First-principles data

formula; symmetry; case; method; result
BSiPN4; R3; +4.5% biaxial strain in the (10-10) plane, other dimensions held; sX-LDA; calculated smallest direct gap 5.311 eV
Ca2Os2Si2C; C2/m; -; PET-OMat-S (machine-learned potential); bulk modulus 102 GPa